Simulation summary

At the r²SCAN level, ZrHf3Sc6 (space group P21/m, monoclinic) shows a heat of formation of 0.06 eV per atom.

According to HSE06, Tl5Br4I (space group C2/m) (remark: doubtful: it includes the strain energy of another functional's geometry) has a heat of formation of -0.94 eV per atom.

According to r2SCAN+U, VCu3O5 (space group P2/m, monoclinic) has a heat of formation of -1.33 eV per atom.

According to PET-OMAD-S+D3(BJ) (machine-learned potential), NaHSe (space group P4/nmm, tetragonal) has a heat of formation of -0.56 eV per atom. In the lab, NaHSe (phase not stated) shows a formation enthalpy of -27.8 kcal/mol (298 K).

According to r2SCAN+rVV10, Cd3Rb4Cl10 (space group I4/mmm, tetragonal) has a heat of formation of -1.87 eV per atom.

According to r²SCAN, In2IrCa5 (space group I4/mcm, tetragonal) has a heat of formation of -0.43 eV per atom.

According to r²SCAN, Cs2Np2(PO4)F7 (space group P21/c) has a heat of formation of -3.44 eV per atom.

According to r²SCAN, FeCuIO6 (space group Pc, monoclinic) has a heat of formation of -0.74 eV per atom.

At the r2SCAN+rVV10 level, InHfSe2 (space group R3m) shows a heat of formation of -1.07 eV per atom.

At the PBEsol level, RuScLaBaSiO3 (space group P4/nmm, tetragonal) shows a heat of formation of -2.50 eV per atom.

At the PBEsol level, Pd4Ge (space group Cmmm, orthorhombic) shows a heat of formation of -0.33 eV per atom.

According to PET-OMAD-S+D3(BJ) (machine-learned potential), Al3BN2P2 (space group P-4m2, tetragonal) has a heat of formation of -0.82 eV per atom.